First-principles data

According to PBEsol+DMFT, tetragonal ordered Co2Ge0.5Si0.5 in P4/mmm has an electronic heat capacity coefficient γ of 18.642 mJ/(mol K²). According to r²SCAN, trigonal AmO6Pa2 in P-3m1 has an energy above hull of 6 meV/atom, a cohesive energy of 7.38 eV/atom, a states at Fermi level of 0.50 per eV per atom, an unenhanced Sommerfeld coefficient of 10.53 mJ/(mol K²), a density of 10.83 g/cm³ and a formation energy with spin-orbit coupling of -3.841 eV/atom. At the r2SCAN+rVV10 level, monoclinic Ag2Al2Se3Te in C2 shows an isochoric heat capacity (50 K) of 79.2 J/(mol K), an isochoric heat capacity (100 K) of 129.6 J/(mol K), an isochoric heat capacity (200 K) of 172.0 J/(mol K), an isochoric heat capacity (298 K) of 185.6 J/(mol K), an isochoric heat capacity (600 K) of 196.0 J/(mol K) and an isochoric heat capacity (1000 K) of 198.4 J/(mol K). At the PBEsol+DMFT level, BaSrNi2Zn2Ge4 in C222 (at 4 GPa) shows an electronic heat capacity coefficient γ of 13.37 mJ/(mol K²). According to r2SCAN+rVV10, trigonal STe2Y3 in P-3m1 has an energy above hull of 70 meV/atom, a cohesive energy of 5.30 eV/atom, a states at Fermi level of 0.69 per eV per atom, an unenhanced Sommerfeld coefficient of 9.72 mJ/(mol K²), a density of 5.87 g/cm³ and a formation energy with spin-orbit coupling of -1.772 eV/atom. At the r²SCAN level, rhombohedral AlCaPd4Zn2 in R-3m shows an energy above hull of 62 meV/atom, a cohesive energy of 3.80 eV/atom, a states at Fermi level of 0.42 per eV per atom, an unenhanced Sommerfeld coefficient of 7.92 mJ/(mol K²) and a density of 7.85 g/cm³. According to r²SCAN, K4NaCd3F12 in Im-3m has an energy above hull of 20 meV/atom, a cohesive energy of 3.52 eV/atom, a states at Fermi level of 0.30 per eV per atom, an unenhanced Sommerfeld coefficient of 14.2 mJ/(mol K²) and a density of 3.77 g/cm³. At the r²SCAN level, rhombohedral AlCo4Ge3 in R3 shows an energy above hull of 54 meV/atom, a cohesive energy of 4.43 eV/atom, a states at Fermi level of 0.20 per eV per atom, an unenhanced Sommerfeld coefficient of 3.84 mJ/(mol K²) and a density of 8.22 g/cm³. According to r2SCAN+U, monoclinic BO3Ti in C2/c has an isochoric heat capacity (50 K) of 4.5 J/(mol K), an isochoric heat capacity (100 K) of 23.0 J/(mol K), an isochoric heat capacity (200 K) of 57.0 J/(mol K), an isochoric heat capacity (298 K) of 77.0 J/(mol K), an isochoric heat capacity (600 K) of 105.5 J/(mol K) and an isochoric heat capacity (1000 K) of 116.5 J/(mol K). According to PBEsol+DMFT, tetragonal Bi2NbSi2Zr in P4mm (uniaxial strain ε = -2.4% along [001]) has an electronic heat capacity coefficient γ of 4.620 mJ/(mol K²). At the r²SCAN level, tetragonal AlPtZr4 in I422 shows an energy above hull of 28 meV/atom, a cohesive energy of 5.93 eV/atom, a states at Fermi level of 0.91 per eV per atom, an unenhanced Sommerfeld coefficient of 12.90 mJ/(mol K²), a density of 7.93 g/cm³ and a formation energy with spin-orbit coupling of -0.593 eV/atom. According to r²SCAN, CuIn3P2S2 in P-4m2 has an isochoric heat capacity (50 K) of 61.6 J/(mol K), an isochoric heat capacity (100 K) of 112.0 J/(mol K), an isochoric heat capacity (200 K) of 164.8 J/(mol K), an isochoric heat capacity (298 K) of 181.6 J/(mol K), an isochoric heat capacity (600 K) of 195.2 J/(mol K) and an isochoric heat capacity (1000 K) of 197.6 J/(mol K). According to r²SCAN, rhombohedral InNZr3 in R-3c has an energy above hull of 93 meV/atom, a cohesive energy of 5.82 eV/atom, a states at Fermi level of 0.59 per eV per atom, an unenhanced Sommerfeld coefficient of 6.95 mJ/(mol K²) and a density of 7.29 g/cm³. At the r²SCAN level, MnV4Se8 in F-43m shows a vibrational entropy (50 K) of 39 J/(mol K), a vibrational entropy (100 K) of 136 J/(mol K), a vibrational entropy (200 K) of 306 J/(mol K), a vibrational entropy (298 K) of 422 J/(mol K), a vibrational entropy (600 K) of 641 J/(mol K) and a vibrational entropy (1000 K) of 805 J/(mol K). According to PBEsol+DMFT, tetragonal FeGa4Sc2Sn2 in I4/mmm has an electronic heat capacity coefficient γ of 6.408 mJ/(mol K²). At the r²SCAN level, orthorhombic Mo5Nb6Ta in Cmmm shows an energy above hull of 28 meV/atom, a cohesive energy of 6.33 eV/atom, a states at Fermi level of 0.65 per eV per atom, an unenhanced Sommerfeld coefficient of 18.4 mJ/(mol K²), a density of 9.98 g/cm³ and a formation energy with spin-orbit coupling of -0.104 eV/atom. At the r²SCAN level, hexagonal SeV in P6_3/mmc shows a vibrational entropy (50 K) of 4.4 J/(mol K), a vibrational entropy (100 K) of 18.4 J/(mol K), a vibrational entropy (200 K) of 44.2 J/(mol K), a vibrational entropy (298 K) of 62.2 J/(mol K), a vibrational entropy (600 K) of 96.0 J/(mol K) and a vibrational entropy (1000 K) of 121.2 J/(mol K). According to r²SCAN, half-Heusler MgPtSb in F-43m has an energy above hull of 0.0 meV/atom, a cohesive energy of 4.10 eV/atom, a states at Fermi level of 0.40 per eV per atom, an unenhanced Sommerfeld coefficient of 2.85 mJ/(mol K²), a density of 9.09 g/cm³ and a formation energy with spin-orbit coupling of -0.766 eV/atom. At the r²SCAN level, tetragonal Ag4Au8Ca in I4/mmm shows an energy above hull of 71 meV/atom, a cohesive energy of 3.33 eV/atom, a states at Fermi level of 0.24 per eV per atom, an unenhanced Sommerfeld coefficient of 7.4 mJ/(mol K²), a density of 13.75 g/cm³ and a formation energy with spin-orbit coupling of -0.167 eV/atom. According to PBEsol+DMFT, trigonal Ti2W7 in P-3m1 has an electronic heat capacity coefficient γ of 17.748 mJ/(mol K²). According to r²SCAN, TaV2Al4 in I4/mmm has a cohesive energy of 4.84 eV/atom, a states at Fermi level of 0.56 per eV per atom, an unenhanced Sommerfeld coefficient of 9.24 mJ/(mol K²), a density of 6.10 g/cm³ and a formation energy with spin-orbit coupling of -0.311 eV/atom. According to PBEsol+DMFT at 600 K with a fixed double counting, Ti2NbAl in Cmcm has a magnetic ions' share of the states at the poorer edge of the gap by DMFT, taken as 0 if there is no gap or a wide band sets it of 0.00 % and an electronic heat capacity coefficient by DMFT of 8.08 mJ/(mol K²). At the PBEsol+DMFT level, hexagonal CdPd3 in P6_3/mmc shows an electronic heat capacity coefficient γ of 2.616 mJ/(mol K²). At the PBEsol+DMFT level, orthorhombic B2CoMn3 in Fmm2 shows an electronic heat capacity coefficient γ of 69.12 mJ/(mol K²). According to r²SCAN, tetragonal Ac2MoN6W in P4mm has an energy above hull of 22 meV/atom, a cohesive energy of 6.06 eV/atom, a states at Fermi level of 0.11 per eV per atom, an unenhanced Sommerfeld coefficient of 2.5 mJ/(mol K²), a density of 9.91 g/cm³ and a formation energy with spin-orbit coupling of -1.112 eV/atom. According to PET-OMAD-S (machine-learned potential), hcp Rh has a lowest optical phonon at the zone centre (negative if imaginary) of 158.4 cm⁻¹, a mean linear thermal expansion coefficient at 300 K of 8.613 10⁻⁶/K, a thermal expansion coefficient across the c axis at 300 K of 4.133 10⁻⁶/K, a thermal expansion coefficient along the c axis at 300 K of 17.57 10⁻⁶/K, a mean Grüneisen parameter at 300 K of 2.680 and a heat capacity at constant pressure at 300 K of 23.97 J/(mol K). Measurements on Rh (Fm-3m) find a linear thermal expansion coefficient of 8.3 10⁻⁶/K (273 to 373 K), a linear thermal expansion coefficient of 8.3 10⁻⁶/K (mean coefficient), a linear thermal expansion coefficient of 8 10⁻⁶/K (273 to 373 K), a Grüneisen parameter of 2.29 (298 K) and a heat capacity of 25 J/(mol K). At the r²SCAN level, LaPd2Al in R-3m shows an energy above hull of 0.0 meV/atom, a cohesive energy of 4.83 eV/atom, a states at Fermi level of 0.53 per eV per atom, an unenhanced Sommerfeld coefficient of 4.96 mJ/(mol K²) and a density of 7.52 g/cm³. According to r2SCAN+rVV10, BaTm2Se4 in Pnma has a vibrational entropy (50 K) of 39.9 J/(mol K), a vibrational entropy (100 K) of 113.4 J/(mol K), a vibrational entropy (200 K) of 218.4 J/(mol K), a vibrational entropy (298 K) of 284.9 J/(mol K), a vibrational entropy (600 K) of 404.6 J/(mol K) and a vibrational entropy (1000 K) of 493.5 J/(mol K). At the r²SCAN level, hexagonal Al5W in P6_322 shows an isochoric heat capacity (50 K) of 15.0 J/(mol K), an isochoric heat capacity (100 K) of 58.8 J/(mol K), an isochoric heat capacity (200 K) of 111.6 J/(mol K), an isochoric heat capacity (298 K) of 130.2 J/(mol K), an isochoric heat capacity (600 K) of 144.6 J/(mol K) and an isochoric heat capacity (1000 K) of 147.6 J/(mol K). According to r²SCAN, tetragonal Mg4Rh5Sn in P4/mmm has an energy above hull of 75 meV/atom, a cohesive energy of 4.25 eV/atom, a states at Fermi level of 0.32 per eV per atom, an unenhanced Sommerfeld coefficient of 7.6 mJ/(mol K²), a density of 8.00 g/cm³ and a formation energy with spin-orbit coupling of -0.513 eV/atom. According to r²SCAN, hcp Cu in P6_3/mmc has a lowest optical phonon at the zone centre (negative if imaginary) of 114.6 cm⁻¹, a mean linear thermal expansion coefficient at 300 K of 14.59 10⁻⁶/K, a thermal expansion coefficient across the c axis at 300 K of 14.42 10⁻⁶/K, a thermal expansion coefficient along the c axis at 300 K of 14.91 10⁻⁶/K, a mean Grüneisen parameter at 300 K of 2.059 and a heat capacity at constant pressure at 300 K of 24.36 J/(mol K). Measurements on Cu (Fm-3m) find a linear thermal expansion coefficient of 16.5 10⁻⁶/K (wire). Measurements on Cu (cubic, Fm-3m) find a linear thermal expansion coefficient of 17 10⁻⁶/K (298 K). Measurements on Cu (fcc, Fm-3m) find a linear thermal expansion coefficient of 16.6 10⁻⁶/K (298 K), a Grüneisen parameter of 1.96 (298 K, from expansion, compressibility and heat capacity) and a heat capacity of 24.5 J/(mol K) (293 K). According to r²SCAN, hexagonal AsPdSr in P6_3/mmc has a vibrational entropy (50 K) of 18.9 J/(mol K), a vibrational entropy (100 K) of 51.6 J/(mol K), a vibrational entropy (200 K) of 96.6 J/(mol K), a vibrational entropy (298 K) of 125.1 J/(mol K), a vibrational entropy (600 K) of 176.4 J/(mol K) and a vibrational entropy (1000 K) of 214.5 J/(mol K).